Simulation summary

According to r2SCAN meta-GGA, La2MgIr4Si3 (space group P-4m2, no. 115) has an electrons per atom (filled shells, La 5d) of 2.2, a band centre from the Fermi level (filled shells, La 5d) of -3.07 eV, an electrons per atom (filled shells, La 4f) of 0.2, a band centre from the Fermi level (filled shells, La 4f) of -2.24 eV, an electrons per atom (filled shells, Ir 5d) of 8.2 and a band centre from the Fermi level (filled shells, Ir 5d) of -3.13 eV.
At the r²SCAN+rVV10 level, CsBaVS4 (space group Pnma, no. 62) shows an electrons per atom (filled shells, S 3p) of 4.8 and a band centre from the valence band top (filled shells, S 3p) of -1.91 eV.
According to r2SCAN meta-GGA, Ti2MoGe2 (space group P4/mbm, no. 127) has an electrons per atom (filled shells, Ge 4p) of 3.0 and a band centre from the Fermi level (filled shells, Ge 4p) of -3.79 eV.
At the r²SCAN+rVV10 level, Li2SnBr4 (space group C2/m) shows an electrons per atom (filled shells, Sn 5s) of 2.0, a band centre from the valence band top (filled shells, Sn 5s) of -4.95 eV, an electrons per atom (filled shells, Sn 5p) of 1.4, an electrons per atom (filled shells, Br 4p) of 5.5 and a band centre from the valence band top (filled shells, Br 4p) of -2.36 eV.
At the r2SCAN meta-GGA level, Ba4Sr5Zn2 (space group P2/m) shows an electrons per atom (filled shells, Ba 5p) of 6.0, a band centre from the Fermi level (filled shells, Ba 5p) of -14.38 eV, an electrons per atom (filled shells, Zn 3d) of 10 and a band centre from the Fermi level (filled shells, Zn 3d) of -7.29 eV.
At the r²SCAN+rVV10 level, Rb3KAg2As2 (space group Pm) shows an electrons per atom (filled shells, Rb 4p) of 6.0, a band centre from the valence band top (filled shells, Rb 4p) of -11.91 eV, an electrons per atom (filled shells, K 3p) of 6.0, a band centre from the valence band top (filled shells, K 3p) of -14.76 eV, an electrons per atom (filled shells, Ag 4d) of 9.8 and a band centre from the valence band top (filled shells, Ag 4d) of -3.94 eV.
At the r2SCAN meta-GGA level, Y3MnInS7 (space group P6_3, no. 173) shows an electrons per atom (filled shells, S 3p) of 4.8 and a band centre from the valence band top (filled shells, S 3p) of -2.66 eV.
According to r2SCAN meta-GGA, FePd9Ga2 (space group P4/mmm) has an electrons per atom (filled shells, Ga 4p) of 2.0 and a band centre from the Fermi level (filled shells, Ga 4p) of -3.85 eV.
At the r2SCAN meta-GGA level, Ca2RhIrSb2 (space group Ibam, no. 72) shows an electrons per atom (filled shells, Rh 4d) of 8.6, a band centre from the Fermi level (filled shells, Rh 4d) of -2.73 eV, an electrons per atom (filled shells, Ir 5d) of 8.3, a band centre from the Fermi level (filled shells, Ir 5d) of -3.05 eV, an electrons per atom (filled shells, Sb 5s) of 1.7 and a band centre from the Fermi level (filled shells, Sb 5s) of -10.32 eV.